r2SCAN gives GdNiGa3Ge in I4mm a net moment of 0.00 μB per formula unit.
MS1 predicts that Pd2Ni3 in Pm (remark: another spin order may be lower) has a net moment of 3.42 μB per formula unit.
PBE predicts that CaPdPb intermetallic in P-62m has a net moment of 0.00 μB per formula unit.
r²SCAN+U+rVV10 gives bismuth nickel oxide (Bi2NiO5) in P212121 a net moment of 0.00 μB per formula unit.
HSE06 predicts that barium silver oxide (BaAg6O4) in Pnna has a net moment of 0.00 μB per formula unit.
r2SCAN predicts that Y2Cu2In intermetallic in Cmmm has a net moment of 0.00 μB per formula unit.
r2SCAN gives Y3ZnSn3 in C2/m a net moment of 0.47 μB per formula unit.
rMS-RPBEl predicts that Fe2AlB2 in Cmmm has a net moment of 2.88 μB per formula unit.
HSE06 gives Cs2MoI3Br3 in P-3m1 (remark: another spin order may be lower) a net moment of 2.00 μB per formula unit.
rev-vdW-DF2 gives CrSb3Se8 in R-3m (remark: another spin order may be lower) a net moment of 1.89 μB per formula unit.
r2SCAN predicts that sodium zinc sulfide (Na2Zn2S3) in P21/c has a net moment of 0.00 μB per formula unit.
r2SCAN predicts that zinc tantalum oxide (ZnTa2O5) in Cmmm has a net moment of 0.00 μB per formula unit.
r2SCAN predicts that lithium iron telluride (Li2FeTe2) in P-4m2 (remark: not the ground state) has a net moment of 4.0 μB per formula unit.
r2SCAN predicts that NaBe4TaO7 in F-43m has a net moment of 0.00 μB per formula unit.
r2SCAN gives W4CrFePtCu in P4/nmm (remark: the magnetic order is undecided) a net moment of 0.00 μB per formula unit.
r2SCAN predicts that scandium germanide (ScGe) in Pnma has a net moment of 0.00 μB per formula unit.
r²SCAN+U predicts that sodium tungsten oxide (Na2W2O7) in Cm has a net moment of 0.00 μB per formula unit.
PBEsol gives Mn2Ni3 intermetallic in R-3m (remark: doubtful: the run may have ended in a false, metastable or unconverged electronic or spin state) a net moment of 0.02 μB per formula unit.
r2SCAN gives Co3In2Bi2 intermetallic in C2/m (remark: another spin order may be lower) a net moment of 3.63 μB per formula unit.
HSEsol gives Cu8Mg4Ge4Te15S in Cm a net moment of 0.00 μB per formula unit.
rev-vdW-DF2 predicts that magnesium cadmium selenide (MgCd3Se4) in I-42m has a net moment of 0.00 μB per formula unit.
r²SCAN+rVV10 gives strontium indium nitride (Sr10In2N3) in C2/m a net moment of 1.00 μB per formula unit.
r²SCAN+rVV10 gives lithium silver fluoride (Li2AgF3) in P-3m1 a net moment of 0.00 μB per formula unit.
r2SCAN gives AgZn2GaS4 in I-42m a net moment of 0.00 μB per formula unit.
OFR2 predicts that CrNi7 intermetallic in Fm-3m has a net moment of 5.73 μB per formula unit.
LAK predicts that strontium titanium iron oxide (Sr2TiFeO6) in Fm-3m (remark: doubtful; other calculations of this phase find no net moment) has a net moment of 4.00 μB per formula unit.
rev-vdW-DF2 predicts that rubidium sodium zinc phosphide (Rb2NaZn3P3) in P-62m has a net moment of 0.00 μB per formula unit.
r2SCAN predicts that CrAu5 in P2/m (remark: not the ground state) has a net moment of 4.39 μB per formula unit.
r2SCAN predicts that scheelite-type KRuO4 (remark: other calculations of this phase find no net moment) has a net moment of 1.00 μB per formula unit.
r²SCAN+U gives BaCo(SeO3)2 in Pnma a net moment of 0.00 μB per formula unit.
r2SCAN predicts that Fe14CoGa intermetallic in Cmmm has a net moment of 38.48 μB per formula unit.
r²SCAN+rVV10 gives platinum bismuth antimonide (PtBiSb) in P213 a net moment of 0.00 μB per formula unit.